First-principles data

Formula, Symmetry, System, Method, Remark, Result
amorphous Ni60Fe34Cu6, -, -, DFT-r2SCAN, a learned potential made the glass; some cells are partly ordered, specific heat capacity in the harmonic approximation at 500 K 0.418 J/g·K; specific heat capacity in the harmonic approximation at 600 K 0.421 J/g·K
NaInGeO4, No. 62, "(010) facet, another cut", DFT-r2SCAN, may be polar, γ_surf 1.19 J m-2
Fe2Si, P-3m1, -, DFT-r2SCAN, -, "root-mean-square displacement of iron along the c axis at 298 K 0.054 angstrom; u_rms,⊥c(Fe, 298 K) 0.055 angstrom; root-mean-square displacement of silicon along the c axis at 298 K 0.061 angstrom; u_rms,⊥c(Si, 298 K) 0.060 angstrom"
KBe2TaO5, No. 160, -, DFT-r2SCAN, -, cell volume per atom 10.4 Å3/atom
Ba4PtZn3, No. 25, -, DFT-r2SCAN, -, unscreened Drude plasma frequency ħω_p 2.71 eV; lowest principal unscreened plasma frequency 1.50 eV; ħω of the lowest plasmon 6.98 eV; plasmonic quality factor −ε1/ε2 at 633 nm 0.59; solar absorptivity of the opaque material 43 %; T_lum (film thickness 10 nm) 45 %
ScMg2Ni, No. 63, -, DFT-r2SCAN, -, electronic DOS at the Fermi energy 0.69 per eV per atom
CuMgTiO4, No. 74, -, "r²SCAN+U, with HSE06's ε∞", -, highest Γ-point phonon frequency including LO–TO splitting 735 cm-1; birefringence in the static limit 11.49
InGa2BAs4, No. 160, -2.4% biaxial strain in the (0001) plane, GFN1-xTB (tight binding), -, cell volume per atom 20.9 Å3/atom